Br6NiSr in R-3m, No. 166, same cell size and shape as RaNiBr6 by DFT-r2SCAN (remark: without LO-TO splitting) → ω_max(Γ) 252 1/cm
ordered Rb0.5K0.5Cu2P in I-4m2, No. 119 by r²SCAN+rVV10 → conduction-band effective mass 0.24 m₀
NiCl2 in P63mc, Se substituting for Cl (site 2 of 2), 1 in 16 by MGGAC → net spin magnetization integrated over the cell 14.99 μB, largest atomic spin magnetic moment 1.639 μB
As2BaHf in R-3m, No. 166 by v2-sregTM → electronic DOS in a window of about ±0.2 eV centered on the Fermi energy 0.160 states/eV per atom, Fermi-surface average of vF 5.209 10⁵ m/s
CaO6PdSe in P312, No. 149 by DFT-r2SCAN → largest longitudinal piezoelectric stress constant 0.27 C/m², longitudinal d_max 1.7 pC/N, maximum shear piezoelectric coefficient d 3.5 pC/N, absolute value of the hydrostatic piezoelectric charge coefficient 0.0 pC/N, maximum g33 over all directions 16.3 mV m/N, maximum thickness-mode electromechanical coupling coefficient k_t² 0.2 %
AuF4Sr in I4/mcm, No. 140 by r²SCAN shifted to the HSE06 gap → long-wavelength limit of the optical refractive index n∞ 1.63, high-frequency relative permittivity 2.66, index of refraction at 589 nm 1.66, Δn (long-wavelength limit) 0.070, optical birefringence at 589 nm 0.097, constringence 17
GdScV2O8 in I-4m2 by r²SCAN shifted to the HSE06 gap → long-wavelength limit of the optical refractive index n∞ 2.11, high-frequency relative permittivity 4.43, index of refraction at 589 nm 2.17, Δn (long-wavelength limit) 0.173, optical birefringence at 589 nm 0.189, constringence 26
Ba3S7Ti2 in Cmmm, No. 65 by r²SCAN+rVV10 → conduction-band effective mass 0.24 m₀
CoV(PO4)2 in P21/m by r²SCAN+U → single-crystal elastic constant C46 -4.3 GPa
spinel Cu2GeO4 in I41/amd by DFT-r2SCAN → energy above the convex hull 42 meV per atom, E_coh per atom 4.47 eV/atom, theoretical density 5.79 g cm⁻³
lithium azide(31-1) surface in C2/m, No. 12, N termination above LiN, from the bulk band edges by DFT-r2SCAN → surface EA 1.97 eV
CuK2Te2 in C2/m, No. 12 by r²SCAN+rVV10 → Cu 3d PDOS at EF (states/eV/Cu atom) 0.21, Te 5s PDOS at EF (states/eV/Te atom) 0.011, Te 5p PDOS at EF (states/eV/Te atom) 0.54
S2V3 in I4/mmm, No. 139 by r²SCAN+rVV10 → spectral position of the reflectivity minimum 400 nm, reflectivity at the dip 43 %
Ge, S migration by the interstitial mechanism, diamond-cubic, charge 0 by DFT-r2SCAN → migration barrier in all three dimensions 1.43 eV
AgAlLa4Zn2 in R-3m, No. 166 by DFT-r2SCAN → average volume per atom 27.2 Å³ per atom
InPd5S in P4/mmm, No. 123 by DFT-r2SCAN → volume-normalised absorption cross-section of a small spherical particle in water over 400–700 nm 18 μm²/μm³, volume-normalised absorption cross-section of a small spherical particle in water over 700–1350 nm 3.7 μm²/μm³
Ga3Mg4Pd in Pmm2, No. 25 by DFT-r2SCAN → average Mg Bader charge 1.53 e, average Pd Bader charge -2.00 e, average Ga Bader charge -1.37 e
Co4Zn5 in I4/mmm, No. 139 by DFT-r2SCAN → spectral position of the reflectivity minimum 630 nm, reflectivity at the dip 46 %
ScNb3(PO4)6 in R3 by DFT-r2SCAN → largest squared electromechanical coupling factor for thickness-shear vibration 0.1 %, largest effective transverse piezoelectric coefficient of a clamped film 0.12 C/m², energy harvesting figure of merit in the optimum orientation 0.15 GPa
Co3NiSc2 in P63/mmc, No. 194 by DFT-r2SCAN → average Sc Bader charge 1.48 e, average Co Bader charge -0.69 e, average Ni Bader charge -0.89 e
Ba3N4O9Si6 in P3, No. 143, neutral Ba-site vacancy, Wyckoff 1c, x = 2/3, y = 1/3, z = 0.19, Ba-rich growth by DFT-r2SCAN → unrelaxed E_form 11.19 eV
O4Sn2W in Pnc2, No. 30 by r²SCAN+rVV10 → average volume per atom 15.7 Å³ per atom
F6Fr2Ru in P-3m1, No. 164 by DFT-r2SCAN → fluorine electric field gradient (Vzz) 13.8 ×10²¹ V/m², (Vxx − Vyy)/Vzz at the F site 0.33
CuLi2Sn in F-43m, No. 216 by DFT-r2SCAN → total magnetic moment per atom 0.00 Bohr magnetons per atom